Calculated properties

crystal  symmetry  case  method  mean κ_lat (T = 300 K) [W/m-K]  in-plane (⊥ c) lattice thermal conductivity at 300 K [W/m-K]  c-axis κ_lat at 300 K [W/m-K]  mean κ_lat of the monoisotopic crystal at T = 300 K [W/m-K]
GaAl5P6  P-4m2  at 2 GPa  PET-OMat-S (machine-learned potential)  45.25  50.96  33.82  45.84